According to r2SCAN shifted to the HSE06 gap, Zn₂OSe (I-42d) has a static refractive index n(0) of 2.38, an electronic part of the relative permittivity (εel) of 5.65, a refractive index at a wavelength of 589 nm of 2.61, a zero-frequency electronic birefringence Δn(0) of 0.000, a birefringence at 589 nm of 0.038 and a direct-transition absorption onset at α = 1 × 10⁴ cm⁻¹ of 1.91 eV.
According to r2SCAN+rVV10 shifted to the HSE06 gap, Y₂SnAt₂ (R-3m) has a static refractive index n(0) of 3.50, an electronic part of the relative permittivity (εel) of 12.2, a refractive index at a wavelength of 589 nm of 2.38, a zero-frequency electronic birefringence Δn(0) of 0.783, a birefringence at 589 nm of 1.702 and a direct-transition absorption onset at α = 1 × 10⁴ cm⁻¹ of 0.93 eV.
According to r2SCAN shifted to the HSE06 gap, RbTlNpF6 (P-31c) has a static refractive index n(0) of 1.53, an electronic part of the relative permittivity (εel) of 2.36, a refractive index at a wavelength of 589 nm of 1.55, a zero-frequency electronic birefringence Δn(0) of 0.015, a birefringence at 589 nm of 0.014 and an Abbe number of 57.
According to r2SCAN shifted to the HSE06 gap, NaGdHgF₆ (P3) has a static refractive index n(0) of 1.63, an electronic part of the relative permittivity (εel) of 2.65, a refractive index at a wavelength of 589 nm of 1.64, a zero-frequency electronic birefringence Δn(0) of 0.013, a birefringence at 589 nm of 0.014 and an Abbe number of 59.
According to r2SCAN shifted to the HSE06 gap, La₃InCrS₇ (P1) has a static refractive index n(0) of 2.44, an electronic part of the relative permittivity (εel) of 5.97, a refractive index at a wavelength of 589 nm of 2.60, a zero-frequency electronic birefringence Δn(0) of 0.057, a birefringence at 589 nm of 0.114 and a direct-transition absorption onset at α = 1 × 10⁴ cm⁻¹ of 2.23 eV.
According to r2SCAN+U+rVV10 shifted to the HSE06 gap, CsAgV₂Cl₈ (P-3) has a static refractive index n(0) of 1.82, an electronic part of the relative permittivity (εel) of 3.31, a refractive index at a wavelength of 589 nm of 1.88, a zero-frequency electronic birefringence Δn(0) of 0.023, a birefringence at 589 nm of 0.031 and an Abbe number of 17.
At the r2SCAN shifted to the HSE06 gap level, Sr₃SF₃ (R-3) shows a static refractive index n(0) of 2.05, an electronic part of the relative permittivity (εel) of 4.19, a zero-frequency electronic birefringence Δn(0) of 0.129, a birefringence at 589 nm of 1.051 and a direct-transition absorption onset at α = 1 × 10⁴ cm⁻¹ of 1.81 eV.
At the r2SCAN shifted to the HSE06 gap level, MgP (P4₂/mnm) shows a static refractive index n(0) of 2.56, an electronic part of the relative permittivity (εel) of 6.55, a refractive index at a wavelength of 589 nm of 2.95, a zero-frequency electronic birefringence Δn(0) of 0.098, a birefringence at 589 nm of 0.126 and a direct-transition absorption onset at α = 1 × 10⁴ cm⁻¹ of 2.12 eV.
At the r2SCAN shifted to the HSE06 gap level, K₂MgH₄ (I4/mmm) shows a static refractive index n(0) of 1.70, an electronic part of the relative permittivity (εel) of 2.87, a refractive index at a wavelength of 589 nm of 1.74, a zero-frequency electronic birefringence Δn(0) of 0.002, a birefringence at 589 nm of 0.001 and an Abbe number of 23.
At the r2SCAN+rVV10 shifted to the HSE06 gap level, CsKSiSeS₂ (C2/m) shows a static refractive index n(0) of 1.95, an electronic part of the relative permittivity (εel) of 3.81, a refractive index at a wavelength of 589 nm of 2.01, a zero-frequency electronic birefringence Δn(0) of 0.130, a birefringence at 589 nm of 0.156 and an Abbe number of 22.
At the r2SCAN shifted to the HSE06 gap level, Ca₇GeN₆ (Pbcn) shows a static refractive index n(0) of 2.31, an electronic part of the relative permittivity (εel) of 5.33, a refractive index at a wavelength of 589 nm of 2.44, a zero-frequency electronic birefringence Δn(0) of 0.014, a birefringence at 589 nm of 0.022 and an Abbe number of 12.
At the r2SCAN+U shifted to the HSE06 gap level, NaCaFeAmO6 (F-43m) shows a static refractive index n(0) of 2.55, an electronic part of the relative permittivity (εel) of 6.49, a refractive index at a wavelength of 589 nm of 2.24, a direct-transition absorption onset at α = 1 × 10⁴ cm⁻¹ of 1.87 eV, a computed absorption onset relative to the band gap of 0.24 eV and a direct-transition absorption onset at α = 10 × 10⁴ cm⁻¹ of 1.92 eV.